DFT results

1. Y3VO6 (#206): r²SCAN+U (remark: the magnetic order is undecided) net moment per formula unit 2.0 μB
2. Na3Ni10O20 (#51): r²SCAN+rVV10 (remark: the magnetic order is undecided) net moment per formula unit 0.00 μB